Compound, Symmetry, Theory, Remark, Result
Bi₃Br₇O, "P3m1, No. 156", r2SCAN+rVV10, -, energy above the hull (EAH) 87 meV atom⁻¹; cohesive energy 2.75 eV/atom; calculated density 5.66 g cm⁻³; DFT+SOC formation energy -0.749 eV/atom
AgBr₆CsTc, "P312, No. 149", r2SCAN+rVV10, -, energy above the hull (EAH) 90 meV atom⁻¹; cohesive energy 3.02 eV/atom; calculated density 4.06 g cm⁻³
Ba₅F₂N₄Pu, "Amm2, No. 38", r²SCAN, -, energy above the hull (EAH) 17 meV atom⁻¹; cohesive energy 4.55 eV/atom; calculated density 6.18 g cm⁻³; DFT+SOC formation energy -1.674 eV/atom
CoNiO₁₂V₄, "P1, No. 1", r2SCAN+U, -, energy above the hull (EAH) 0.0 meV atom⁻¹; calculated density 3.58 g cm⁻³
KTbS2, R-3m, r2SCAN+rVV10, 4f levels left out, energy above the hull (EAH) 0.0 meV atom⁻¹; calculated density 4.24 g cm⁻³
Cs₂O₇SrV₂, "C2/c, No. 15", r²SCAN, -, energy above the hull (EAH) 0.0 meV atom⁻¹; cohesive energy 5.44 eV/atom; calculated density 4.07 g cm⁻³
Ba₆N₆OW₂, "R3̄, No. 148", r²SCAN, -, energy above the hull (EAH) 80 meV atom⁻¹; cohesive energy 5.18 eV/atom; calculated density 6.38 g cm⁻³; DFT+SOC formation energy -1.196 eV/atom
CaNi₃O₁₄P₄, "P2₁/c, No. 14", r2SCAN+U, -, energy above the hull (EAH) 0.0 meV atom⁻¹; calculated density 3.87 g cm⁻³
Ba₂Cu₃ErO₆, "P4/mmm, No. 123", r2SCAN+U, 4f levels left out, energy above the hull (EAH) 0.0 meV atom⁻¹; calculated density 6.92 g cm⁻³; total magnetic moment μ_tot excluding 4f electrons 0.00 μB per formula unit
Ba₃O₈Ti₂Y, "P1̄, No. 2", r2SCAN+U, -, energy above the hull (EAH) 40 meV atom⁻¹; calculated density 5.57 g cm⁻³
CaFe₂O₆Sn, "R3, No. 146", r2SCAN+U, -, energy above the hull (EAH) 44 meV atom⁻¹; calculated density 5.29 g cm⁻³; DFT+SOC formation energy -2.099 eV/atom
C₅H₈O₃S, "P1̄, No. 2", r2SCAN+rVV10, -, energy above the hull (EAH) 195 meV atom⁻¹; cohesive energy 4.46 eV/atom; calculated density 1.61 g cm⁻³